Calculated properties

At the r²SCAN level, Fe1 Pt6 W1 (space group C2/m) shows a nearest neighbours (W–Pt) of 2.73 Å, a nearest neighbours (Pt–Pt) of 2.74 Å and a nearest neighbours (Fe–Pt) of 2.76 Å.
According to r²SCAN, Ag1 Au1 Hf1 In1 (space group F-43m) has an electrons per atom (filled shells, Hf 5d) of 3.2, a band centre from the Fermi level (filled shells, Hf 5d) of -3.08 eV, an electrons per atom (filled shells, Ag 4d) of 9.7, a band centre from the Fermi level (filled shells, Ag 4d) of -6.02 eV, an electrons per atom (filled shells, Au 5d) of 9.5 and a band centre from the Fermi level (filled shells, Au 5d) of -5.81 eV.
According to r²SCAN, Au2 La1 Si2 (space group I4/mmm) has a mean Bader basin volume (La) of 21.2 Å³, a mean Bader basin volume (Au) of 22.1 Å³ and a mean Bader basin volume (Si) of 16.3 Å³.
At the r2SCAN+rVV10 level, Im-3m Mo(110) on Pn-3m Cu2O(110) shows a shortest distance across of 1.99 Å.
According to r²SCAN, In2 Nb1 Ti3 (space group P4/mmm) has an electrons per atom (filled shells, Ti 3d) of 2.9, a band centre from the Fermi level (filled shells, Ti 3d) of -1.23 eV, an electrons per atom (filled shells, Nb 4d) of 4.5, a band centre from the Fermi level (filled shells, Nb 4d) of -1.43 eV, an electrons per atom (filled shells, In 5s) of 1.1 and a band centre from the Fermi level (filled shells, In 5s) of -6.11 eV.
According to v2-sregTM, C2 Fe2 Sm1 (space group I4/mmm) ((100) in-plane biaxial strain of +1.5%) has a density of states within about 0.2 eV of the Fermi level of 1.136 states/eV per atom, a spin polarisation near the Fermi level of 56.80 % and a largest spin moment on one atom of 5.344 μB.
According to r2SCAN+D3(BJ), VS2H (space group R3m) has a bulk modulus of 60 GPa.
According to HSE, a (110)-oriented half-Heusler HfIrSb surface (space group F-43m) (HfIrSb-terminated, with HfIrSb beneath, from the bulk band edges) has a surface ionization energy of 4.44 eV.
At the WC level, indium tantalate (space group C2) (remark: doubtful: it includes the strain energy of another functional's geometry) shows a formation energy of -2.42 eV/atom.
According to r²SCAN, Bi2 Cu1 K1 S4 (space group Cmc2_1) (remark: signs depend on the cell's orientation) has a second-harmonic coefficient (d33) of -118 pm/V, a second-harmonic coefficient (d32) of -7.81 pm/V and a second-harmonic coefficient (d31) of 5.91 pm/V.
According to r2SCAN+rVV10, Mn1 Rh1 Sb6 (space group C2/m) has a shear modulus of 44.5 GPa, a Young's modulus of 109 GPa, a Poisson ratio of 0.23, a density of 7.19 g/cm³, a hydrostatic bulk modulus of 67.2 GPa and a universal anisotropy index of 0.19.
According to Boltzmann equation in PET-MAD, on a structure that the potential relaxed and DFT didn't, lutetium titanate (space group P2_1) (temperature: 300) has a mean lattice thermal conductivity at 300 K by the Boltzmann equation in a learned potential of 2.78 W/(m K), a mean lattice thermal conductivity with one isotope of each element at 300 K by the Boltzmann equation in a learned potential of 2.78 W/(m K), a mean width of the phonons, as a share of their frequency, at 300 K by the Boltzmann equation in a learned potential of 2.29 %, a share of the lattice thermal conductivity that is tunnelling between modes at 300 K by the Boltzmann equation in a learned potential of 24.48 %, a share of the heat-carrying phonons' scattering that is by four-phonon collisions at 300 K by the Boltzmann equation in a learned potential of 4.2 % and a free path beyond which half of the heat is carried at 300 K by the Boltzmann equation in a learned potential of 32.5 nm.
According to r2SCAN+rVV10 with HSE06 band edges, O on P's site in Na4HgP2 (space group R-3m) (in the growth that favours it most) (remark: further charges may be stable) has a formation energy with Fermi level in mid gap of 2.64 eV.
According to r2SCAN with hybrid band edges, a GaN channel with an amorphous InPO4 dielectric (remark: a learned potential made the glass) has a hole barrier of 1.969 eV.
At the r2SCAN+U level, Ca1 O10 V4 (space group Pmm2) shows a highest phonon frequency of 1100 cm-1, a highest longitudinal phonon frequency at gamma of 1090 cm-1, a mean phonon frequency of 407 cm-1, a Debye temperature of the mean phonon frequency of 780 K, a widest phonon gap of 46 cm-1 and a zero point energy of 75.6 meV/atom.
According to r2SCAN+rVV10 shifted to the HSE06 gap, Ca1 Sb2 Sr2 (space group P-3m1) has a refractive index at long wavelengths of 2.98, an electronic permittivity of 8.90, a refractive index at 589 nm of 3.58, a birefringence at long wavelengths of 0.093, a birefringence at 589 nm of 0.085 and an onset of direct absorption at 1 per μm of 1.49 eV.